1. magnesium tellurite in R-3: DFT-PBE unit cell volume (hexagonal axes) 529.2 Å³, number of atoms in the cell 30, volume per atom 17.64 Å³